Calculated properties

Within r²SCAN, Ti₂TcB₂ (P4/mbm) is found to have a phonon-limited resistivity along the most conductive direction at 300 K of 5.75 uOhm cm, a ratio of the resistivity along the least conductive direction to that along the most conductive of 3.63, a ρ_ph(77 K) from Ziman's formula with r2SCAN of 0.51 uOhm cm, a phonon-limited (1/ρ)(dρ/dT) at T = 300 K from r2SCAN of 0.466 % per K, a Drude relaxation time at 300 K (r2SCAN) of 28.3 fs and an unscreened plasma frequency ω_p from the r²SCAN functional of 3.94 eV.

Within GGA-PBEsol, CaNiZnSi₂ (I4̄m2) is found to have a phonon-limited resistivity along the most conductive direction at 300 K of 9.90 uOhm cm, a ratio of the resistivity along the least conductive direction to that along the most conductive of 1.24, a phonon-limited electrical resistivity at 77 K from the Ziman formula of 1.45 uOhm cm, a phonon-limited TCR at 300 K of 0.39 % per K, a Drude relaxation time at 300 K of 17.9 fs and a PBEsol plasma energy of 4.91 eV.

Within GGA-PBEsol, RhIrB₂ (P6̄m2) is found to have a phonon-limited resistivity along the most conductive direction at 300 K of 5.25 uOhm cm, a ratio of the resistivity along the least conductive direction to that along the most conductive of 1.60, a phonon-limited electrical resistivity at 77 K from the Ziman formula of 0.87 uOhm cm, a phonon-limited TCR at 300 K of 0.41 % per K, a Drude relaxation time at 300 K of 29.0 fs and a PBEsol plasma energy of 4.91 eV.

Li3IrPd2 (P-3m1) was studied in GGA-PBEsol, where its phonon-limited resistivity along the most conductive direction at 300 K equals 3.76 uOhm cm, its ratio of the resistivity along the least conductive direction to that along the most conductive equals 39.98, its phonon-limited electrical resistivity at 77 K from the Ziman formula equals 0.94 uOhm cm, its phonon-limited TCR at 300 K equals 0.36 % per K, its Drude relaxation time at 300 K equals 22.2 fs and its PBEsol plasma energy equals 6.29 eV.

Within GGA-PBEsol, Zr₆PdSb₂ (P6̄2m) is found to have a phonon-limited resistivity along the most conductive direction at 300 K of 21.64 uOhm cm, a ratio of the resistivity along the least conductive direction to that along the most conductive of 5.11, a phonon-limited electrical resistivity at 77 K from the Ziman formula of 7.77 uOhm cm, a phonon-limited TCR at 300 K of 0.36 % per K, a Drude relaxation time at 300 K of 10.2 fs and a PBEsol plasma energy of 3.21 eV.

Hf2CSe (P63/mmc) was studied in GGA-PBEsol, where its phonon-limited resistivity along the most conductive direction at 300 K equals 11.45 uOhm cm, its ratio of the resistivity along the least conductive direction to that along the most conductive equals 1.63, its phonon-limited electrical resistivity at 77 K from the Ziman formula equals 1.64 uOhm cm, its phonon-limited TCR at 300 K equals 0.41 % per K, its Drude relaxation time at 300 K equals 36.5 fs and its PBEsol plasma energy equals 3.20 eV.

Li₄RuH₅ (I4/m) was studied in r²SCAN, where its phonon-limited resistivity along the most conductive direction at 300 K equals 6.58 uOhm cm.

Within GGA-PBEsol, TiMoH₄ (R3̄m) is found to have a phonon-limited resistivity along the most conductive direction at 300 K of 18.52 uOhm cm, a ratio of the resistivity along the least conductive direction to that along the most conductive of 2.16, a phonon-limited electrical resistivity at 77 K from the Ziman formula of 2.77 uOhm cm, a phonon-limited TCR at 300 K of 0.38 % per K, a Drude relaxation time at 300 K of 10.0 fs and a PBEsol plasma energy of 4.65 eV.